Simulation summary

[r2SCAN] HfCrP in Pnma, no. 62: nearest neighbours (Cr–P) = 2.43 Å, nearest neighbours (Hf–P) = 2.65 Å
[HSEsol+SOC] LaPtZnAl2 in I4mm, no. 107: density of states within about 0.2 eV of the Fermi level = 0.461 states/eV per atom